PET-OMAD-S (machine-learned potential) run on MgSc2Au4In in R-3m finished: unit cell volume (hexagonal axes, Z = 3) = 439.1 Å³
r²SCAN+rVV10 run on PtS6F2 in C2/m finished: unit cell volume (18 atoms) = 355.2 Å³, volume per atom = 19.74 Å³
r2SCAN run on Na8Cd3S7 in Cm finished: unit cell volume (Z = 2) = 873.0 Å³
PET-MAD-S 1.6 (machine-learned potential) run on Sn2ZnTe3 in P-3m1 finished: cell volume V = 174.6 Å³, number of formula units Z = 1
r2SCAN run on BiLuO3 in R3c finished: unit-cell volume (hexagonal axes) = 457.4 Å³, number of atoms in the cell = 30
r²SCAN-L run on Ni2Al in Cmc21 finished: cell volume V = 141.5 Å³, number of atoms in the cell = 12, volume per atom = 11.79 Å³
PBEsol run on HfZrC2 in P4/mmm finished: unit cell volume = 49.88 Å³, number of formula units Z = 1
r2SCAN run on Be4AlAsSe4 in R3m finished: volume of the conventional unit cell (hexagonal axes) = 554.7 Å³, number of formula units Z = 3, volume per atom = 18.49 Å³